With PET-OMat-S (machine-learned potential), we obtain for Ru3Co [Imm2] a volume of the unit cell (8 atoms) of 104.2 Å³. With DFT-r2SCAN, we obtain for monoclinic Co1 Ge4 Nb4 Pt3 [Pm] a volume of the unit cell (Z = 1) of 185.8 Å³.